First-principles data

DFT-r2SCAN gives Hf2RhPt in Pmc2_1 a ħω_p of 3.23 eV, a Fermi velocity v_F (rms) of 3.12 ×10⁵ m/s, a product of resistivity and mean free path of 16.0 ×10⁻¹⁶ Ω m², a smallest intraband plasma frequency of 3.10 eV, a maximum Drude plasma frequency of 3.40 eV and a ρλ product along the best axis of 14.2 ×10⁻¹⁶ Ω m².

DFT-r2SCAN predicts that Mg3Au12In in P4/mmm has a ħω_p of 7.03 eV, a Fermi velocity v_F (rms) of 10.6 ×10⁵ m/s, a product of resistivity and mean free path of 10.9 ×10⁻¹⁶ Ω m², a smallest intraband plasma frequency of 6.49 eV, a maximum Drude plasma frequency of 7.29 eV and a ρλ product along the best axis of 10.3 ×10⁻¹⁶ Ω m².